Calculated properties

r2SCAN run on Na2Ba6Cr2Ru2O17 [P63/mmc] finished: Weiss temperature θW = -240 K
r²SCAN+U+rVV10 run on CuS2O6F2 [P-1, No. 2] finished: Weiss temperature θW = -1.0 K
r²SCAN+U run on Tl2MgMnF6 [Fm-3m, No. 225] finished: Weiss temperature θW = -3.0 K
r²SCAN+U run on NaNi2H3S2O10 [C2/m, No. 12] finished: Weiss temperature θW = 9.1 K
r2SCAN run on SrFe2P2 [I4/mmm, No. 139] finished: Weiss temperature θW = -1480 K
r2SCAN run on Co2PdPtSi2 [P4mm, No. 99] finished: Weiss temperature θW = 22 K
r²SCAN+U run on Li2CuP4O12 [P-1, No. 2] finished: Weiss temperature θW = -0.082 K
r2SCAN run on BaMgIrO6 [P312, No. 149] finished: Weiss temperature θW = -47 K